At the r2SCAN+U level, CuCo3O4 [Cmce, #64] shows a cell volume (Z = 4) of 309.1 Å³.
According to rVV10, PbZnS2 [P3m1] has a cell volume V of 107.0 Å³, a number of formula units Z of 1 and a volume per atom of 26.76 Å³.
According to r2SCAN+D4, CsKBi2O6 [Fm-3m, #225] has a unit-cell volume (40 atoms) of 620.8 Å³.
According to PET-OMat-S (machine-learned potential), CoNiCu3 [Cm, #8] has a conventional cell volume (10 atoms) of 113.4 Å³.
At the r²SCAN level, Lu3Hf13AsTe31 [P3m1, #156] shows a unit-cell volume of 1548 Å³ and a number of atoms in the cell of 48.
At the r²SCAN level, Al2Ga2GeSb2Te [C2, #5] shows a unit cell volume (16 atoms) of 447.3 Å³ and a volume per atom of 27.96 Å³.
According to r²SCAN, YRe2B2 [Fddd, #70] has a conventional cell volume (Z = 8) of 594.8 Å³.
According to r²SCAN, BeAlGeN3 [Cmc21] has a unit-cell volume of 231.6 Å³ and a number of atoms in the cell of 24.
At the PBE+U level, Sr2NiNbO6 [Fm-3m, #225] shows a unit cell volume of 508.0 Å³ and a number of formula units Z of 4.
According to SCAN, BaO2 [Pnma, #62] has a unit cell volume (12 atoms) of 198.6 Å³.
According to r²SCAN, ScAl [P4mm] has a unit cell volume (36 atoms) of 696.2 Å³.
According to MACE-MPA-0 (machine-learned potential), Cd3HgSTe3 [Imm2, #44] has a unit cell volume of 1084 Å³ and a number of atoms in the cell of 32.
At the r2SCAN+rVV10 level, La4PSe3 [Cmmm] shows a cell volume (16 atoms) of 448.3 Å³.
According to r²SCAN, AgBC4PN3 [R3m] has a volume of the unit cell (hexagonal axes) of 608.7 Å³ and a number of atoms in the cell of 30.
According to r2SCAN+rVV10, Rb2TlRhBr6 [Fm-3m, #225] has a unit cell volume of 1323 Å³, a number of formula units Z of 4 and a volume per atom of 33.07 Å³.
According to MACE-MPA-0+D3(BJ) (machine-learned potential), 1T-HfS2 [P-3m1, #164] has a unit-cell volume of 64.77 Å³ and a number of formula units Z of 1.
According to r2SCAN+U, Li2VO3 [Imm2, #44] has a unit-cell volume of 102.2 Å³ and a number of formula units Z of 2.
At the r²SCAN level, CaDyRu2Si2 [P4/nmm, #129] shows a unit-cell volume (Z = 2) of 233.8 Å³ and a volume per atom of 19.48 Å³.
At the PBEsol level, AgCuAl2 [Pmmm, #47] shows a unit-cell volume (4 atoms) of 58.56 Å³.
According to r²SCAN, MgPt2Ga [P4/mmm] has a conventional cell volume (Z = 1) of 59.72 Å³.
According to r2SCAN+U+rVV10, Cu17O18 [P-1, #2] has a volume of the unit cell of 365.8 Å³ and a number of formula units Z of 1.
At the r²SCAN level, Nb6C5As [P-31m, #162] shows a volume of the unit cell of 147.8 Å³, a number of formula units Z of 1 and a volume per atom of 12.31 Å³.
According to AM05, Pt5AgP [P4/mmm, #123] has a unit cell volume of 105.9 Å³ and a number of formula units Z of 1.
At the rVV10 level, PdNb2S4Se2 [C2/m, #12] shows a cell volume V of 376.1 Å³, a number of atoms in the cell of 18 and a volume per atom of 20.89 Å³.
At the MACE-MPA-0 (machine-learned potential) level, Hg2BiBr [R-3m, #166] shows a unit cell volume (hexagonal axes, 12 atoms) of 369.0 Å³.
According to MACE-MPA-0 (machine-learned potential), ZrRuN [Pmn2_1, #31] has a conventional cell volume (6 atoms) of 79.89 Å³.
At the PET-OMat-S (machine-learned potential) level, NaVSe2 [R-3m, #166] shows a unit cell volume (hexagonal axes) of 254.6 Å³ and a number of formula units Z of 3.
According to PBEsol, In3Ga3Al4P6Sb4 [Cm, #8] has a volume of the conventional unit cell of 1004 Å³ and a number of formula units Z of 2.
According to AM05, AuNiSn4 [P4/mmm, #123] has a unit-cell volume (Z = 1) of 133.4 Å³.
At the PBEsol level, MgGa3 [Pm-3m, #221] shows a unit cell volume of 71.79 Å³, a number of formula units Z of 1 and a volume per atom of 17.95 Å³.
According to PBEsol, Sr3SeTe2 [Immm, #71] has a conventional cell volume (Z = 2) of 407.0 Å³.
According to SevenNet-0 (machine-learned potential), HfIrSi2 [Pmn2_1, #31] has a cell volume V of 123.9 Å³ and a number of atoms in the cell of 8.